| formula | symmetry | case | functional | remark | result |
|---|---|---|---|---|---|
| HfZrO4 | Pc | La on Zr's site next to Ta on Hf's site, an ordered alloy | PBE0 | the host may rearrange around La_Zr–Ta_Hf(+2); the host may rearrange around La_Zr(+1) | binding energy of the complex ((La_{Zr}–Ta_{Hf})[2+] from La_{Zr}[+] + Ta_{Hf}[+], > 0 is attractive) 0.05 eV |
| Na(100) (Im-3m)/BaNb7O9(001) (P4/mmm) stack | - | - | r2SCAN+rVV10 | - | ideal work of separation 1.29 J/m²; minimum interfacial distance 2.45 Å; contact potential across the interface -0.352 eV |
| La6GeP2Te3 | C2/m | - | r2SCAN+rVV10 | - | ħω_p 3.16 eV; RMS Fermi velocity 5.54 ×10⁵ m/s; λ × ρ0 28.3 ×10⁻¹⁶ Ω m²; minimum unscreened plasma frequency 2.69 eV; largest intraband plasma frequency 3.46 eV; figure of merit ρλ along the optimal transport axis 24.1 ×10⁻¹⁶ Ω m² |
| RuW2B2 | P4/mnc | - | r2SCAN | - | Fermi-level density of states g(EF) in the presence of SOC 0.27 per eV per atom; cohesive energy per atom with spin-orbit coupling (SOC) 7.04 eV atom⁻¹ |
| BeZnS2 | Pna2_1 | hole transport | HSE06 with spin–orbit coupling | - | peak thermoelectric power factor per relaxation time at room temperature 8.7 ×10¹⁰ W/(m K² s); peak thermoelectric power factor per relaxation time at 600 K 29 ×10¹⁰ W/(m K² s); peak thermoelectric power factor per relaxation time at 900 K 52 ×10¹⁰ W/(m K² s) |
| ZnWTi | P4/nmm | - | r2SCAN | - | number of 3d electrons per titanium atom in filled states 3.0; band center ε_3d − EF of occupied Ti states -1.96 eV; number of 5d electrons per tungsten atom in filled states 5.0; band center ε_5d − EF of occupied W states -2.72 eV; number of 3d electrons per zinc atom in filled states 10; band center ε_3d − EF of occupied Zn states -7.87 eV |
| BaRh2Ge4S6 | Pbca | self-trapped electron | r2SCAN | no self-trapped carrier was found | self-trapping energy 0.00 eV |
| IrRh2Cr | P4/mmm | - | r2SCAN | - | imaginary part of the interband dielectric function at 0.5 eV 143; imaginary part of the interband dielectric function at 0.75 eV 104; imaginary part of the interband dielectric function at 1 eV 69; imaginary part of the interband dielectric function at 1.25 eV 50; imaginary part of the interband dielectric function at 1.5 eV 42; imaginary part of the interband dielectric function at 2 eV 30 |
| CoBaP2O7 | P-1 | absolute temperature 300 K | r2SCAN+U | - | lattice thermal conductivity κL 1.9 W/(m·K); κL (isotopically pure) 1.9 W/(m·K); lattice thermal conductivity of a polycrystal with 100 nm grains 1.5 W/(m·K); lattice contribution to the thermal diffusivity 0.90 mm²/s; volumetric heat capacity at constant volume 2.13 MJ/(m³ K); heat-capacity-weighted anharmonic linewidth (% of frequency) 2.5 |
| AlIr2Hf2 | Immm | - | r2SCAN | - | average partial charge on hafnium by Bader partitioning 1.72 e; average partial charge on iridium by Bader partitioning -2.64 e; average partial charge on aluminum by Bader partitioning 1.84 e |
| Cu2SO3 | P21/c | -1.6% biaxial strain in the (010) plane | PBEsol | - | calculated smallest direct gap 1.605 eV |
| AlGa3O6 | R-3 | Cl atom occupying an O lattice site, 18f site at (0.01, 0.7, 0.12), most favorable growth conditions for the defect | r2SCAN with HSE06 band edges | - | formation energy in the 0 charge state with the Fermi level at the valence band maximum 4.74 eV |
| CuInHfSe3 | Cmcm | - | r2SCAN | - | electric field gradient Vzz at Cu 0.67 ×10²¹ V/m²; asymmetry parameter of the electric field gradient at Cu 0.81; magnitude of the Cu quadrupole coupling constant 3.58 MHz; highest nuclear quadrupole resonance frequency of copper 1.98 MHz; electric field gradient Vzz at In -1.57 ×10²¹ V/m²; asymmetry parameter of the electric field gradient at In 0.43 |
| Sc2GeTe | P3m1 | ordered, space group P3m1, 25% unlike pairs | r2SCAN | - | DOS near EF (about ±0.4 eV) 0.449 states/eV per atom; ΔE vs. P63/mmc order 147.3 meV per atom |
| In2Te | P-3m1 | - | r2SCAN+rVV10 | - | modulus of rigidity (G) 18 GPa; E-modulus 44 GPa |
| AgSiP | R3m | - | r2SCAN | - | enthalpy of formation -0.06 eV atom⁻¹ |
| Ca3Co2Ga9 | Immm | - | r2SCAN | - | orbital-resolved DOS at EF for Ca 3d (eV⁻¹ per Ca atom) 0.22; orbital-resolved DOS at EF for Co 3d (eV⁻¹ per Co atom) 1.05; orbital-resolved DOS at EF for Ga 4s (eV⁻¹ per Ga atom) 0.021; orbital-resolved DOS at EF for Ga 4p (eV⁻¹ per Ga atom) 0.18 |
| CoNiPt | Imm2 | - | r2SCAN | - | K0 226 GPa |
| RhAgIn2 | P4/mmm | - | r2SCAN | - | average partial charge on rhodium by Bader partitioning -0.72 e; average partial charge on silver by Bader partitioning -0.31 e; average partial charge on indium by Bader partitioning 0.51 e |
| Ir5TiMg2B2 | P4/mbm | - | r2SCAN with spin–orbit coupling | The undoped crystal's own electrons and holes change the coefficient by 10 μV/K or more up to 10²¹ per cm³ at 300 K, up to 10²¹ at 600 K and up to 10²¹ at 900 K, and the second set's often at heavier doping and lower temperature too. Those values hang on the overlap, and on giving electrons and holes the same relaxation time. r2SCAN can close a real gap | thermopower S (undoped, T = 300 K) 6 uV/K; thermopower S (undoped, T = 600 K) 11 uV/K; thermopower S (undoped, T = 900 K) 16 uV/K |
| Cd3PdIr2 | Cmmm | - | SevenNet-0 (machine-learned potential) | - | lowest Γ-point phonon frequency excluding acoustic modes (imaginary reported as negative) 29.57 cm⁻¹ |
| Al3GaAs3Sb | Cm | - | PET-OMat-S (machine-learned potential) | - | lowest Γ-point phonon frequency excluding acoustic modes (imaginary reported as negative) 55.29 cm⁻¹ |
| Ni2Sr3O5 | Immm | - | r2SCAN+U | - | K0 122 GPa |
| dicalcium lead tetraoxide | Pbam | - | r2SCAN+rVV10 | - | electron effective mass 0.40 m_e |
| P63/mmc Hf2S(0001) on R-3c Cr2O3(0001) | - | - | r2SCAN+rVV10 with HSE06 band edges | this method failed a lab check: a barrier's change between two metals on one substrate | n-type SBH 0.72 eV; p-type SBH 3.83 eV |
| RuFeSr4O8 | Cmmm | absolute temperature 600 K | r2SCAN+U | - | lattice thermal conductivity κL 2.1 W/(m·K); κL (isotopically pure) 2.1 W/(m·K); lattice thermal conductivity of a polycrystal with 100 nm grains 1.9 W/(m·K); lattice contribution to the thermal diffusivity 0.75 mm²/s; volumetric heat capacity at constant volume 2.86 MJ/(m³ K); heat-capacity-weighted anharmonic linewidth (% of frequency) 7.8 |
| Dy2LaCs3Se6 | C2/m | - | r2SCAN+rVV10 | - | number of 5p electrons per cesium atom in filled states 6.0; centroid of the occupied Cs 5p PDOS (E_VBM = 0) -8.15 eV; number of 5d electrons per lanthanum atom in filled states 1.7; number of 4f electrons per lanthanum atom in filled states 0.2; centroid of the occupied La 4f PDOS (E_VBM = 0) -0.77 eV; number of 5d electrons per dysprosium atom in filled states 1.8 |
| Bi2O6S | C2/c | conduction electrons | HSE06 with spin–orbit coupling | - | peak thermoelectric power factor per relaxation time at room temperature 5.3 ×10¹⁰ W/(m K² s); peak thermoelectric power factor per relaxation time at 600 K 16 ×10¹⁰ W/(m K² s); peak thermoelectric power factor per relaxation time at 900 K 25 ×10¹⁰ W/(m K² s) |
| CaY3Ru | P21/m | - | r2SCAN | - | orbital-resolved DOS at EF for Ca 3d (eV⁻¹ per Ca atom) 0.72; orbital-resolved DOS at EF for Y 4d (eV⁻¹ per Y atom) 1.01; orbital-resolved DOS at EF for Ru 4d (eV⁻¹ per Ru atom) 0.36 |
| AlHg2CuS4 | I-4 | absolute temperature 300 K | r2SCAN | - | median heat-carrier MFP 51 nm; median vg of heat-carrying phonons 1.7 km/s; thermal-conductivity-weighted median phonon lifetime 22 ps |
| Ti5Si4(001) (P4_12_12)/TaC(100) (Fm-3m) stack | - | - | r2SCAN+rVV10 | - | ideal work of separation 2.29 J/m²; minimum interfacial distance 1.90 Å; contact potential across the interface -0.108 eV |
| MnTiB2O6 | R-3 | absolute temperature 600 K | r2SCAN+U | - | ω at 50% κph accumulation (100 nm grains) 122 cm⁻¹; ω at 90% κph accumulation (100 nm grains) 373 cm⁻¹ |